Computed values

Task: estimate the PET-OMat-S (machine-learned potential) result for NaAgHgGeSSe$_{3}$ (P1) (+2% biaxial strain in the (010) plane, other dimensions held).
Answer: wavenumber of the lowest-lying optical phonon at the Brillouin zone centre (negative if imaginary) 24.24 cm-1

Task: estimate the r2SCAN meta-GGA result for AgAlTe2 (Pmn21) (-1.6% biaxial strain in the (100) plane).
Answer: wavenumber of the lowest-lying optical phonon at the Brillouin zone centre (negative if imaginary) 20.44 cm-1

Task: estimate the DFT (PBEsol) result for gamma′-TiCo$_{3}$ (-2.4% biaxial strain in the (111) plane) (remark: doubtful: the cells may be in different spin or electronic states, so their differences needn't come from the stated change).
Answer: wavenumber of the lowest-lying optical phonon at the Brillouin zone centre (negative if imaginary) 206.6 cm-1

Task: estimate the PET-OMat-S (machine-learned potential) result for TiMoSiC$_{3}$ (P3m1).
Answer: wavenumber of the lowest-lying optical phonon at the Brillouin zone centre (negative if imaginary) 56.26 cm-1

Q: What does DFT-LDA give for CaGa$_{3}$ (Pm$\bar{3}$m)?
A: The wavenumber of the lowest-lying optical phonon at the Brillouin zone centre (negative if imaginary) is 82.11 cm-1.

Task: estimate the MACE-MPA-0 (machine-learned potential) result for Nb$_{6}$MoPd (I4/mmm).
Answer: wavenumber of the lowest-lying optical phonon at the Brillouin zone centre (negative if imaginary) 109.8 cm-1

Task: estimate the r2SCAN meta-GGA result for TiMnCoGe (F$\bar{4}$3m).
Answer: wavenumber of the lowest-lying optical phonon at the Brillouin zone centre (negative if imaginary) 237.8 cm-1

Task: estimate the r2SCAN meta-GGA result for Au$_{3}$AgZn$_{2}$ (P4/mmm).
Answer: wavenumber of the lowest-lying optical phonon at the Brillouin zone centre (negative if imaginary) 49.40 cm-1

Task: estimate the PET-OMat-S (machine-learned potential) result for LaNi$_{3}$Cu$_{2}$ (P6/mmm).
Answer: wavenumber of the lowest-lying optical phonon at the Brillouin zone centre (negative if imaginary) 50.37 cm-1

Task: estimate the r2SCAN meta-GGA result for NaBC (P63/mmc).
Answer: wavenumber of the lowest-lying optical phonon at the Brillouin zone centre (negative if imaginary) 161.7 cm-1, mean clamped-ion dielectric constant 7.796 and direction-averaged n(0) 2.792

Q: What does DFT (PBEsol) give for Cu2In2SnSb (P-4m2)?
A: The wavenumber of the lowest-lying optical phonon at the Brillouin zone centre (negative if imaginary) is 60.50 cm-1, the basal-plane resistivity due to electron-phonon scattering at 300 K is 10.27 micro-ohm cm, the phonon-limited resistivity along the c axis at 300 K is 9.907 micro-ohm cm, the total EPC strength λ is 0.377 and the electron MFP at 300 K is 12.39 nm.

Q: What does DFT (PBEsol) give for RuP$_{4}$ (P2$_{1}$/c) (on the lattice of CdP4)?
A: The wavenumber of the lowest-lying optical phonon at the Brillouin zone centre (negative if imaginary) is -129.9 cm-1.

Task: estimate the DFT (PBEsol) result for Zr$_{4}$AlSn (I422).
Answer: wavenumber of the lowest-lying optical phonon at the Brillouin zone centre (negative if imaginary) 71.12 cm-1, basal-plane resistivity due to electron-phonon scattering at 300 K 46.91 micro-ohm cm, phonon-limited resistivity along the c axis at 300 K 37.77 micro-ohm cm, total EPC strength λ 0.404 and electron MFP at 300 K 3.943 nm

Task: estimate the DFT (PBEsol) result for Co$_{4}$PtAl$_{5}$ (P4/mmm).
Answer: wavenumber of the lowest-lying optical phonon at the Brillouin zone centre (negative if imaginary) 62.71 cm-1

Task: estimate the r2SCAN meta-GGA result for Ti$_{5}$Cr (P$\bar{1}$).
Answer: wavenumber of the lowest-lying optical phonon at the Brillouin zone centre (negative if imaginary) 88.45 cm-1

Q: What does PET-MAD-S 1.6+D3(BJ) (machine-learned potential) give for ZnMoN$_{2}$ (P6$_{3}$/mmc)?
A: The wavenumber of the lowest-lying optical phonon at the Brillouin zone centre (negative if imaginary) is 77.91 cm-1.

Task: estimate the HSE06 hybrid DFT result for D019 Sc$_{3}$In.
Answer: wavenumber of the lowest-lying optical phonon at the Brillouin zone centre (negative if imaginary) 94.08 cm-1

Q: What does MACE-MPA-0 (machine-learned potential) give for Co$_{2}$PdPt$_{5}$ (I4/mmm) (+1.2% uniaxial strain along [001])?
A: The wavenumber of the lowest-lying optical phonon at the Brillouin zone centre (negative if imaginary) is 46.79 cm-1.

Q: What does r2SCAN meta-GGA give for TaNi$_{5}$ (C2/m)?
A: The wavenumber of the lowest-lying optical phonon at the Brillouin zone centre (negative if imaginary) is 146.8 cm-1.

Q: What does DFT-LDA give for HfTi$_{3}$CN$_{3}$ (Pm$\bar{3}$m)?
A: The wavenumber of the lowest-lying optical phonon at the Brillouin zone centre (negative if imaginary) is 206.8 cm-1.

Q: What does PET-OMat-S (machine-learned potential) give for zinc blende BeS (+3% biaxial strain in the (001) plane)?
A: The wavenumber of the lowest-lying optical phonon at the Brillouin zone centre (negative if imaginary) is 524.8 cm-1.

Q: What does CAM-B3LYP give for zinc-blende BeSe (F-43m) (+2.4% biaxial strain in the (111) plane, other dimensions held)?
A: The wavenumber of the lowest-lying optical phonon at the Brillouin zone centre (negative if imaginary) is 465.2 cm-1.

Q: What does DFT (PBEsol) give for ThOF$_{2}$ (Pmmn)?
A: The wavenumber of the lowest-lying optical phonon at the Brillouin zone centre (negative if imaginary) is 29.02 cm-1.

Task: estimate the SevenNet-0 (machine-learned potential) result for ordered Cd$_{0.25}$Zn$_{0.75}$S (R3m) (at 0.5 GPa).
Answer: wavenumber of the lowest-lying optical phonon at the Brillouin zone centre (negative if imaginary) 44.38 cm-1